BaPo in Fm-3m by r2SCAN → lattice thermal conductivity in its best direction at 300 K by the Boltzmann equation in r2SCAN 5.60 W/(m K), rise in the lattice thermal conductivity in r2SCAN at 300 K with one isotope of each element 0.16 %
tetragonal Pd₉Pt₂Sb in No. 123 by r2SCAN → mean Bader charge (Pd) -0.02 e, mean Bader charge (Pt) -0.25 e, mean Bader charge (Sb) 0.71 e
CuIn5Te8 in C2 by r2SCAN+rVV10 → formation energy -0.4 eV/atom
monoclinic C₇H₄BrNO in No. 4, P = 2 GPa by HSE06+D3 → calculated band gap 3.5 eV
monoclinic La₃GaAl₃ in No. 12 by r2SCAN → resistivity times mean free path along worst axis 57.9 ×10⁻¹⁶ Ω m², spin polarisation of current 20 %
rutile SnO₂ in No. 136, diffusion of Sn-site Ga via Sn vacancies, q = -5 by r2SCAN (remark: r2SCAN's barrier changed by -0.32 eV from the smaller supercell to the larger, so it may not be converged in the cell's size; The guest and the vacancy have formal charges of one sign, so they may repel, and be kept together only by the definition) → migration barrier (along [0 0 1]) 2.01 eV, top of the highest hop in which the guest moves 1.87 eV, upper bound on the migration barrier (in all three dimensions) 2.07 eV
orthorhombic C₈H₈Cl₂N₄Zn in No. 68 by r2SCAN+rVV10 → bulk over shear modulus 1.96, longitudinal sound speed 4.37 km/s, transverse sound speed 2.41 km/s, mean sound speed 2.68 km/s, Debye temperature 353 K, minimum lattice thermal conductivity 1.0 W/(m K)
rhombohedral CaIn₂TiO₆ in No. 146, 600 K by r2SCAN → frequency below which heat is carried in 100 nm grains (50%) 69 cm-1, frequency below which heat is carried in 100 nm grains (90%) 204 cm-1